Computed values

crystal & space group & case & functional & remark & result & experiment \\
\hline
HfRuPtGa & I-4m2 & - & r2SCAN & - & average atomic basin volume of hafnium from Bader analysis 11.9 Å^3; average atomic basin volume of ruthenium from Bader analysis 17.9 Å^3; average atomic basin volume of platinum from Bader analysis 20.4 Å^3; average atomic basin volume of gallium from Bader analysis 12.6 Å^3 & - \\
Mg4AuGa & P4/mmm & - & r2SCAN & - & plasma energy ħω_p 5.83 eV; r.m.s. Fermi speed 7.84 ×10⁵ m/s; ρ·λ 12.2 ×10⁻¹⁶ Ω m²; min. plasma freq. 5.22 eV; ω_p,max 6.12 eV; best-axis ρλ 11.2 ×10⁻¹⁶ Ω m² & - \\
L12 ZrRh3 & Pm-3m & - & PET-OMAD-S (machine-learned potential) & - & longitudinal wave speed c_L in a polycrystal 5.600 km/s; speed of sound (shear waves, polycrystal) 3.047 km/s; Debye temperature from elastic wave velocities 411.9 K & Debye temperature = 436 K (calorimetric) \\
ZnAs2 & I4122 & - & r2SCAN+rVV10 & - & phononic thermal conductivity κ_ph parallel to the crystallographic a axis at 300 K from the BTE at the r2SCAN level 4.10 W/m·K; κ_lat,b (300 K, BTE, r2SCAN) 4.10 W/m·K; lattice thermal conductivity along the c axis at 300 K (BTE, r2SCAN) 6.78 W/m·K; r2SCAN BTE mean free path Λ_50 at 50% thermal conductivity accumulation at 300 K 58.7 nm; isotopically pure average lattice thermal conductivity at 300 K (r2SCAN, BTE) 5.04 W/m·K; τ_4ph⁻¹/τ_tot⁻¹ for heat-carrying modes (r2SCAN-BTE, T = 300 K) 7.4 % & - \\
Rb4CdV5O15Cl & P4 & - & r2SCAN & - & V_zz at the Cl nucleus 9.15 ×10²¹ V/m²; electric field gradient asymmetry η at the chlorine nucleus 0.00; magnitude of the Cl quadrupole coupling constant 18.1 MHz; maximum chlorine nuclear quadrupole resonance (NQR) frequency 9.04 MHz & - \\
LaTlS2 & R-3m & - & DSH & - & calculated band gap 2.9 eV & - \\
NaSbO3 & Cmcm & under uniaxial strain of -2% in the [010] direction & HSE06@PBE & - & calculated band gap 2.7 eV & unstrained NaSbO3 (ilmenite, R-3): band gap = 3.6 eV \\
Si-Ge-Na-O glass (cation ratio Si:Ge:Na = 63:27:10) & - & - & r2SCAN+rVV10 & a learned potential made the glass & harmonic c_V at 100 K 0.257 kJ/(kg K); harmonic c_V at 150 K 0.388 kJ/(kg K); harmonic c_V at 200 K 0.494 kJ/(kg K); harmonic c_V at 250 K 0.581 kJ/(kg K); harmonic c_V at 300 K 0.653 kJ/(kg K); harmonic c_V at 400 K 0.761 kJ/(kg K) & - \\
K4ZrO4 & P-1 & - & HSE06 & - & calculated direct gap E_g^dir 4.48 eV; calculated band gap with SOC 4.42 eV & - \\
platinum(111)/gallium arsenate (0001), lattice match 2 & - & - & r2SCAN+rVV10 & - & minimum interfacial distance 2.11 Å; interfacial dipole -0.497 eV & - \\
AgScSeS & R3m & - & v2-sregTM & - & average electron effective mass 1.26 m0 & - \\
V2TiMoO8 & Cmm2 & (100) facet, 9.7 Å thick & HSE06 & doubtful & calculated band gap 0.3 eV & - \\